Computed values

LaCu3Ni2 [P6/mmm] / MACE-MPA-0 (machine-learned potential) / unit cell volume 91.94 Å³ / number of atoms in the cell 6
rock-salt AgBr [Fm-3m] / PBE+D3(BJ) / unit cell volume (Z = 4) 191.8 Å³
B1 AlN / r2SCAN / unit cell volume 65.64 Å³ / number of formula units Z 4 / volume per atom 8.205 Å³
NaCl-type NaBr / r2SCAN / unit cell volume (8 atoms) 209.5 Å³
Zr2TiNi [P4/mmm] / r2SCAN+rVV10 / cell volume 71.81 Å³ / number of formula units Z 1 / volume per atom 17.95 Å³
LiDyS2 [R-3m] / r2SCAN / cell volume V (hexagonal axes, Z = 3) 244.1 Å³ / volume per atom 20.34 Å³
Y2ScMgN [P4/mmm] / r2SCAN / cell volume V 108.0 Å³ / number of atoms in the cell 5 / volume per atom 21.59 Å³
LiBeAlSi3As6 [P21] / r2SCAN / cell volume (Z = 4) 993.6 Å³